{"formula": "SrSnS₂", "sg": "Cm", "xc": "r²SCAN+rVV10 and r²SCAN", "mean electronic permittivity": 9.87}
{"formula": "B20 OsSi", "xc": "r2SCAN meta-GGA", "mean electronic permittivity": 20.99}